Computed values

Calculations on Ca2RuSnO6 (I4/m) with GGA-PBE (remark: not the ground state) yield a volume of the unit cell (Z = 2) of 249.6 Å³ and a volume per atom of 12.48 Å³.
With r2SCAN+rVV10, we obtain for Mn2NbSn (Fm-3m) a cell volume of 261.9 Å³ and a number of atoms in the cell of 16.
Calculations on W2TiS5Te (Cm) with r2SCAN+D3(BJ) yield a unit cell volume (18 atoms) of 356.9 Å³ and a volume per atom of 19.83 Å³.
Calculations on Cu2ZnSiS4 (Pmn21) with GGA-PBEsol yield a unit cell volume (16 atoms) of 281.2 Å³.
With PET-MAD-S 1.6 (machine-learned potential), we obtain for In5GaP5Sb (P3m1) a cell volume (12 atoms) of 313.7 Å³.
Calculations on Hf3TaAs2Te3 (R3m) with r2SCAN+rVV10 yield a unit cell volume (hexagonal axes, Z = 3) of 635.6 Å³ and a volume per atom of 23.54 Å³.
Calculations on Au6GaAlH12 (R-3m) with GGA-PBEsol yield a volume of the unit cell (hexagonal axes) of 792.4 Å³, a number of formula units Z of 3 and a volume per atom of 13.21 Å³.
With GGA-PBE, we obtain for Be2(H2PO2)3(OH) (C2) a volume of the conventional unit cell of 608.0 Å³ and a number of atoms in the cell of 38.
Calculations on ZrNbCr4 (F-43m) with MS-B86bl yield a unit cell volume (24 atoms) of 340.5 Å³.
With r²SCAN, we obtain for Sc3SnN (Pm-3m) a unit-cell volume of 87.85 Å³ and a number of atoms in the cell of 5.
Calculations on Li2MnSnSe4 (I-4) with r²SCAN yield a unit-cell volume of 408.2 Å³, a number of formula units Z of 2 and a volume per atom of 25.51 Å³.
With HSE, we obtain for LaZnGa2AlP4O (P3m1) a conventional cell volume of 199.0 Å³ and a number of formula units Z of 1.
Calculations on CsCaH3 (Pm-3m) with CHGNet 0.3.0 (machine-learned potential) yield a cell volume (Z = 1) of 98.72 Å³.
Calculations on Cu2CdSnSe4 (Aem2) with GGA-PBEsol yield a unit-cell volume (Z = 4) of 776.0 Å³ and a volume per atom of 24.25 Å³.
With HISS+SOC, we obtain for LaYZnAl (Imm2) a volume of the unit cell of 203.8 Å³ and a number of atoms in the cell of 8.
With r²SCAN, we obtain for Zn3TeS2 (I212121) a unit cell volume of 486.1 Å³ and a number of formula units Z of 4.
Calculations on Mg5Zr4 (I4/mmm) with r2SCAN+D3(BJ) yield a cell volume of 400.8 Å³ and a number of atoms in the cell of 18.
Calculations on CaLa2SnC (P4/mmm) with HSE yield a cell volume (Z = 1) of 136.9 Å³ and a volume per atom of 27.39 Å³.
With r2SCAN+D3(BJ), we obtain for Ge2SnS2Se4 (P3m1) a unit cell volume (9 atoms) of 206.4 Å³.
Calculations on ZrCoGe2 (Pmc21) with PET-OMat-S (machine-learned potential) yield a volume of the unit cell (8 atoms) of 131.6 Å³.
Calculations on scheelite-type SmAsO4 with GGA-PBEsol yield a volume of the conventional unit cell (24 atoms) of 293.2 Å³ and a volume per atom of 12.22 Å³.
With r²SCAN, we obtain for LiBiMo2O8 (I-4) a unit cell volume (24 atoms) of 306.2 Å³.
Calculations on NbMoTe4 (P-6m2) with DFT-LDA yield a cell volume (Z = 1) of 144.9 Å³ and a volume per atom of 24.16 Å³.
With r²SCAN, we obtain for YCoC (P42/mmc) a unit cell volume (6 atoms) of 91.09 Å³ and a volume per atom of 15.18 Å³.